DFT results

crystal; symmetry; theory; result
TlBa2RuO6; C2/m; DFT (r2SCAN); unit cell volume (20 atoms) 290.2 Å³
MoW; Cmmm; PET-MAD-S 1.6 (machine-learned potential); unit cell volume (4 atoms) 63.44 Å³
Zr6N5O; C2/m; DFT (r2SCAN); "unit cell volume 290.4 Å³; number of formula units Z 2"
TcAuAl2; P4/mmm; DFT (r2SCAN); "unit cell volume 58.12 Å³; number of atoms in the cell 4"
SnCoRu2; Fm-3m; rev-vdW-DF2; unit cell volume (Z = 4) 232.0 Å³
Al3Ga7; C2/m; DFT (r2SCAN); "unit cell volume 341.0 Å³; number of atoms in the cell 20; volume per atom 17.05 Å³"
SnGe3Se4; C2/m; WC; "unit cell volume 374.6 Å³; number of atoms in the cell 16; volume per atom 23.41 Å³"
AlAg3; Fm-3m; EAM (force field); "unit cell volume 283.8 Å³; number of formula units Z 4"
Re2Os2Pt; Cmcm; DFT (r2SCAN); unit cell volume (20 atoms) 288.0 Å³
AgPt2Mg4; R-3m; DFT (r2SCAN); "unit cell volume (hexagonal axes) 378.0 Å³; number of atoms in the cell 21"
Nb4LiNa3O12; C2; DFT (PBEsol); "unit cell volume 538.7 Å³; number of atoms in the cell 40"
NbAl5; R32; MACE-MPA-0 (machine-learned potential); unit cell volume (hexagonal axes, Z = 3) 285.2 Å³
Mg3Se2Te; Imm2; DFT (r2SCAN); "unit cell volume 343.1 Å³; number of formula units Z 2"
Ag6SrSi2; P4/mmm; PET-OMAD-S (machine-learned potential); "unit cell volume 164.4 Å³; number of atoms in the cell 9"
HfIn4O8; C2/m; MACE-MPA-0 (machine-learned potential); "unit cell volume 394.1 Å³; number of formula units Z 2"
Zn2SnSiBiAs3; P1; BEEF-vdW; unit cell volume (8 atoms) 215.5 Å³
IrCo3; Imm2; DFT (r2SCAN); unit cell volume (8 atoms) 94.24 Å³
PaSi4N7; F-43m; DFT (r2SCAN); unit cell volume (Z = 4) 601.4 Å³
PdErAs; F-43m; DFT (r2SCAN); "unit cell volume 248.4 Å³; number of atoms in the cell 12"
Cs2RuClBr5; I4mm; hybrid DFT (HSE06); "unit cell volume 648.9 Å³; number of atoms in the cell 18; volume per atom 36.05 Å³"
In6B; P6_3/mmc; DFT (r2SCAN); unit cell volume (14 atoms) 337.0 Å³
full-Heusler Pd2LiGe; -; PET-OMAD-S (machine-learned potential); "unit cell volume 213.8 Å³; number of formula units Z 4"
UBC; Cmcm; DFT (r2SCAN); unit cell volume (12 atoms) 145.8 Å³
Ni3PtSi4; R3; DFT-LDA; "unit cell volume (hexagonal axes) 283.9 Å³; number of atoms in the cell 24; volume per atom 11.83 Å³"